Computed values

Pt₃S₂Cl₂ in Immm / an optimally tuned hybrid (PBE-based) / tuned share of exact exchange at short range 23.1 % / spread of the Wannier function that it's tuned on 1.41 Å²